Calculated properties

Compound; Space group; Functional; Remark; ΔH_mix relative to SnCdSSe (Pmmn) and SnCdSTe (Pmmn) [meV per atom]
Sn₂Cd₂S₂TeSe; #25; LDA; doubtful: it includes the strain energy of another functional's geometry; 10.87